Computed values

| crystal | space group | case | functional | remark | result |
|---|---|---|---|---|---|
| ScZr2Zn intermetallic | P4mm, tetragonal | - | r2SCAN | - | Zn NQCC (absolute value) 3.26 MHz; highest ν_NQR(Zn) 0.979 MHz |
| Na4YNp3Se8 (sodium yttrium neptunium selenide) | R-3m, rhombohedral | - | r²SCAN+rVV10 | - | site-projected magnetic moment of Np 3.73 Bohr magnetons |
| non-crystalline B0.52Si0.48OxNy (N/(N+O) = 0.41) | - | - | r²SCAN with HSE06's shift | a learned potential made the glass | calculated optical gap E_opt from Tauc extrapolation 5.142 eV; index of refraction (n) for 633 nm light 1.679 |
| MgPt2RhO6 (magnesium platinum rhodium oxide) | Cmmm, orthorhombic | - | r2SCAN | - | average Mg Bader charge 1.77 e; average Pt Bader charge 1.59 e; average Rh Bader charge 1.05 e; average O Bader charge -1.00 e |
| Sr7In3O2 (strontium indium oxide) | Cmmm, orthorhombic | +2% uniaxial strain along [100] | r2SCAN | - | V/N 28.9 Å³/atom |
| RuRh3Pt4 intermetallic | C2/m, monoclinic | - | r2SCAN | - | V/N 14.5 Å³/atom |
| AuAsOS | P21 | - | r2SCAN | - | maximum e_33 over all directions 0.03 C/m²; highest longitudinal piezoelectric charge constant d 3.7 pC/N; maximum thickness-mode electromechanical coupling coefficient k_t² 0.1 %; largest thin-film piezoelectric coefficient e_31,f 0.11 C/m²; maximum energy harvesting figure of merit 0.16 GPa |
| lithium antimony hexafluoride (LiSbF6) | R-3, rhombohedral | (10-14) surface plane, F-terminated, with F beneath, from the bulk band edges | HSE06 | - | surface electron affinity (EA) 4.65 eV |
| NiCrTe4 (nickel chromium telluride) | P2/m, monoclinic | - | r²SCAN+rVV10 | - | shortest Ni–Te bond length 2.56 Å; shortest Cr–Te bond length 2.67 Å |
| Hf2ZrRh6Ga3 intermetallic | Immm, orthorhombic | - | HSE06 | - | calculated bandgap 0.00 eV |
| CuHg2TeO6 | C2/m, monoclinic | - | HSE06 | - | calculated bandgap 1.53 eV |
| Hf2N2Se | Immm, orthorhombic | - | PET-OMat-S (machine-learned potential) | - | lowest optical-branch frequency at the BZ center (negative for an imaginary mode) 37.75 cm-1 |
| Ca2LuReO6 (calcium lutetium rhenium oxide) | P21/c, monoclinic | - | r2SCAN | - | shortest Re–O bond length 1.95 Å; shortest Lu–O bond length 2.16 Å; shortest Ca–O bond length 2.34 Å |
| NbVSi | Pnma | - | r2SCAN | - | mean Nb Bader volume 15.0 Å^3; mean V Bader volume 11.2 Å^3; mean Si Bader volume 17.7 Å^3 |
| BaSrZnAs2 (barium strontium zinc arsenide) | Cmc21, orthorhombic | - | r²SCAN+rVV10 and r²SCAN | signs depend on the cell's orientation | piezoelectric matrix element d15 (strain-charge form) 4.1 pC/N; piezoelectric matrix element d24 (strain-charge form) 18.5 pC/N; piezoelectric matrix element d31 (strain-charge form) 4.5 pC/N; piezoelectric matrix element d32 (strain-charge form) 23.7 pC/N; piezoelectric matrix element d33 (strain-charge form) -37.8 pC/N |
| CuAu7 intermetallic | I4/mmm, tetragonal | - | r2SCAN | - | G 21 GPa; Young's modulus E 61 GPa |